Crystal  Symmetry  Functional  Result
Mn2CuSnGe  Pmma  r2SCAN  5p orbital population per Sn atom (occupied states) 3.0; centroid of the occupied Sn 5p PDOS (EF = 0) -3.54 eV; 4s orbital population per Ge atom (occupied states) 1.6; centroid of the occupied Ge 4s PDOS (EF = 0) -9.01 eV; 4p orbital population per Ge atom (occupied states) 3.2; centroid of the occupied Ge 4p PDOS (EF = 0) -3.44 eV
BiCm3O3  C2/m  r2SCAN  6s orbital population per Bi atom (occupied states) 1.6; centroid of the occupied Bi 6s PDOS (E_VBM = 0) -10.87 eV; 6p orbital population per Bi atom (occupied states) 3.8; centroid of the occupied Bi 6p PDOS (E_VBM = 0) -2.24 eV; occupation number n_6d per Cm atom 1.4; center of gravity of occupied Cm 6d states relative to the valence band edge Ev -4.77 eV
Ta4Co5As5  I-4, No. 82  r2SCAN  4p orbital population per As atom (occupied states) 3.7; centroid of the occupied As 4p PDOS (E_VBM = 0) -3.91 eV
Rb2TlZn2F7  I4/mmm  r2SCAN  3d orbital population per Zn atom (occupied states) 10; centroid of the occupied Zn 3d PDOS (E_VBM = 0) -3.78 eV; 2p orbital population per F atom (occupied states) 5.8; centroid of the occupied F 2p PDOS (E_VBM = 0) -2.83 eV
Sc3InAl2  P4/mmm, No. 123  r2SCAN  3p orbital population per Al atom (occupied states) 2.5; centroid of the occupied Al 3p PDOS (EF = 0) -2.47 eV
Cs2AlU3O12  R-3m  r2SCAN  5p orbital population per Cs atom (occupied states) 5.9; centroid of the occupied Cs 5p PDOS (EF = 0) -6.59 eV; 3p orbital population per Al atom (occupied states) 0.6; centroid of the occupied Al 3p PDOS (EF = 0) -3.82 eV; 6d orbital population per U atom (occupied states) 1.7; centroid of the occupied U 6d PDOS (EF = 0) -3.15 eV
Tl2GeCl4  I4/mmm  r2SCAN+rVV10  3p orbital population per Cl atom (occupied states) 5.4; centroid of the occupied Cl 3p PDOS (E_VBM = 0) -3.82 eV
MnGa  I4/mmm  r2SCAN  3d orbital population per Mn atom (occupied states) 5.6; centroid of the occupied Mn 3d PDOS (EF = 0) -3.11 eV; 4s orbital population per Ga atom (occupied states) 1.2; centroid of the occupied Ga 4s PDOS (EF = 0) -6.33 eV; 4p orbital population per Ga atom (occupied states) 2.3; centroid of the occupied Ga 4p PDOS (EF = 0) -3.36 eV
Ba4AuAsO  Cmcm  r2SCAN+rVV10  5p orbital population per Ba atom (occupied states) 5.9; centroid of the occupied Ba 5p PDOS (EF = 0) -14.18 eV; 5d orbital population per Au atom (occupied states) 9.8; centroid of the occupied Au 5d PDOS (EF = 0) -4.56 eV; 4s orbital population per As atom (occupied states) 1.8; centroid of the occupied As 4s PDOS (EF = 0) -9.86 eV
UPCl10  P-1, No. 2  r2SCAN+rVV10  6d orbital population per U atom (occupied states) 2.5; 5f orbital population per U atom (occupied states) 2.7; centroid of the occupied U 5f PDOS (E_VBM = 0) -1.30 eV; 3p orbital population per P atom (occupied states) 1.6; centroid of the occupied P 3p PDOS (E_VBM = 0) -7.62 eV; 3p orbital population per Cl atom (occupied states) 5.2
Zr4CuZn  P4/mcc, No. 124  r2SCAN  4d orbital population per Zr atom (occupied states) 3.2; centroid of the occupied Zr 4d PDOS (EF = 0) -1.26 eV; 3d orbital population per Cu atom (occupied states) 9.6; centroid of the occupied Cu 3d PDOS (EF = 0) -3.46 eV; 3d orbital population per Zn atom (occupied states) 9.9; centroid of the occupied Zn 3d PDOS (EF = 0) -7.25 eV
Li4FeSbO6  C2  r2SCAN+U  2p orbital population per O atom (occupied states) 5.2; centroid of the occupied O 2p PDOS (E_VBM = 0) -2.49 eV
TlZnSbSe3  P21/m, No. 11  r2SCAN+rVV10  6s orbital population per Tl atom (occupied states) 1.9; centroid of the occupied Tl 6s PDOS (E_VBM = 0) -4.71 eV; 6p orbital population per Tl atom (occupied states) 1.0; 3d orbital population per Zn atom (occupied states) 10; centroid of the occupied Zn 3d PDOS (E_VBM = 0) -6.89 eV; 5s orbital population per Sb atom (occupied states) 1.9
BaPbAl4O8  Imm2, No. 44  r2SCAN  5p orbital population per Ba atom (occupied states) 5.9; centroid of the occupied Ba 5p PDOS (E_VBM = 0) -10.99 eV; 6s orbital population per Pb atom (occupied states) 1.8; centroid of the occupied Pb 6s PDOS (E_VBM = 0) -5.01 eV; 6p orbital population per Pb atom (occupied states) 0.9; centroid of the occupied Pb 6p PDOS (E_VBM = 0) -2.80 eV
Li3YbSb2  P-3m1, No. 164  r2SCAN  5d orbital population per Yb atom (occupied states) 2.0; 4f orbital population per Yb atom (occupied states) 13.6; centroid of the occupied Yb 4f PDOS (EF = 0) -0.86 eV; 5s orbital population per Sb atom (occupied states) 1.5; centroid of the occupied Sb 5s PDOS (EF = 0) -8.61 eV; 5p orbital population per Sb atom (occupied states) 4.2
Ti3Pd2In3  P-62m  r2SCAN  5p orbital population per In atom (occupied states) 2.4; centroid of the occupied In 5p PDOS (EF = 0) -3.06 eV